Computed values

crystal, method, remark, result
crystalline MoNb on top of amorphous zirconia, r2SCAN with HSE06 band edges, a learned potential made the glass; doubtful, p-type Schottky barrier 4.002 eV
amorphous Tm0.7B0.3O1.5 on top of 4H-SiC, r2SCAN with hybrid band edges, a learned potential made the glass; 4f levels left out, valence band offset (hole barrier) 2.368 eV